Computed values

Within GGA-PBEsol, Mg2Zn3O5 in R3m is found to have a volume of the conventional unit cell (hexagonal axes) of 355.6 Å³ and a number of formula units Z of 3.